{"compound": "NpCd11", "space_group": "#221", "method": "r²SCAN", "average Np Bader charge [e]": 1.38, "average Cd Bader charge [e]": -0.13}
{"compound": "Ca5Ga2Sn", "space_group": "I4/mcm", "method": "r²SCAN", "average Ca Bader charge [e]": 1.30, "average Ga Bader charge [e]": -1.90, "average Sn Bader charge [e]": -2.72}
{"compound": "CaC", "space_group": "#12", "method": "r²SCAN+rVV10", "average C Bader charge [e]": -1.01}
{"compound": "Ti4ZnC2S", "space_group": "#187", "method": "r²SCAN", "average Ti Bader charge [e]": 1.57, "average Zn Bader charge [e]": -0.88, "average C Bader charge [e]": -2.06, "average S Bader charge [e]": -1.29}
{"compound": "C6H7ClN4O2", "space_group": "#15", "method": "r²SCAN+rVV10", "average C Bader charge [e]": 0.68, "average H Bader charge [e]": 0.08, "average O Bader charge [e]": -0.51, "average N Bader charge [e]": -0.88, "average Cl Bader charge [e]": -0.14}
{"compound": "Ba6AsP2Cl3", "space_group": "#12", "method": "r²SCAN+rVV10", "average Ba Bader charge [e]": 1.38, "average As Bader charge [e]": -1.86, "average P Bader charge [e]": -1.89, "average Cl Bader charge [e]": -0.88}
{"compound": "C2H6N4S", "space_group": "C2/c", "method": "r²SCAN+rVV10", "average C Bader charge [e]": 1.40, "average H Bader charge [e]": 0.47, "average N Bader charge [e]": -1.32, "average S Bader charge [e]": -0.35}
{"compound": "BaIn", "space_group": "#65", "method": "r²SCAN", "average Ba Bader charge [e]": 1.10, "average In Bader charge [e]": -1.10}